Calculated properties

Compound, Space group, Functional, Remark, Result
C12H14N2O3S3, P-1, r2SCAN+rVV10, -, volume of the conventional unit cell (68 atoms) 656.9 Å³
Al4N2PAs, R3m, r2SCAN+SOC, -, unit cell volume (hexagonal axes) 371.5 Å³; number of formula units Z 3
HfScMg, P3m1, PBEsol+SOC, -, volume of the unit cell 67.18 Å³; number of formula units Z 1
Zn4SSe2Te, P3m1, PBE, -, unit cell volume 193.4 Å³; number of formula units Z 1
CuNiCo2, I-4m2, MACE-MPA-0 (machine-learned potential), -, unit-cell volume 89.77 Å³; number of atoms in the cell 8
WSiC2, P63mc, PBEsol, -, unit-cell volume (8 atoms) 92.38 Å³
fluorite-type SnO2, Fm-3m, HSE06, -, unit cell volume 128.5 Å³; number of formula units Z 4
BiSbSeTe2, R3m, LDA, -, unit cell volume (hexagonal axes) 455.2 Å³; number of formula units Z 3; volume per atom 30.34 Å³
α-Ti, P63/mmc, SevenNet-l3i5 (machine-learned potential), -, unit cell volume (2 atoms) 34.73 Å³; volume per atom 17.37 Å³
BaPdS2, Cmcm, r2SCAN+rVV10, -, volume of the conventional unit cell 405.0 Å³; number of atoms in the cell 16
InS, Pnnm, LDA, doubtful: it relaxed to a cell whose proportions differ from the given one's by over 8%, unit cell volume (Z = 4) 179.5 Å³
TlAsS2, P-1, r2SCAN+rVV10, -, volume of the unit cell (8 atoms) 208.1 Å³
HfSnO3, P21/m, mBEEF, -, unit cell volume (Z = 2) 143.1 Å³
SnLi2N2, P-3m1, PBE+D3, -, volume of the unit cell 51.85 Å³; number of atoms in the cell 5
WTaNb, Imma, r²SCAN, -, volume of the unit cell 217.7 Å³; number of formula units Z 4
Al3Hf4, P6/mmm, r2SCAN+rVV10, -, unit cell volume 132.4 Å³; number of atoms in the cell 7; volume per atom 18.91 Å³